Hf₃Sn (Pm-3m) by WC → unit-cell volume (Z = 1) 84.40 Å³, volume per atom 21.10 Å³
Gd₃Zr₂AlSn₃ (P6₃/mcm) by PBE+U → cell volume (18 atoms) 452.2 Å³